r2SCAN+rVV10 shifted to the HSE06 gap predicts that BaCa<sub>2</sub>ZnSe<sub>4</sub> (Cmcm, No. 63) has an onset of direct absorption at 1 per μm of 3.14 eV, a calculated onset above band gap of 0.56 eV, an onset of direct absorption at 10 per μm of 3.94 eV, a direct absorption at 589 nm of 0.00 per μm and an efficiency of an ideal solar cell 0.5 μm thick by direct absorption of 2.9 %.
PBEsol predicts that K<sub>6</sub>OTe<sub>2</sub> (Fm-3m, No. 225) has an elastic constant C44 of 8.34 GPa, a Poisson's ratio (Hill average) of 0.236, a longitudinal speed of sound in a polycrystal of 3.028 km/s, a transverse speed of sound in a polycrystal of 1.779 km/s and an elastic Debye temperature of 183.4 K.